First-principles data

Compound; Space group; Theory; Cell volume (hexagonal axes) [Å³]; Number of atoms in the cell
Sb4Se3; #166; PET-OMAD-S+D3(BJ) (machine-learned potential); 541.8; 21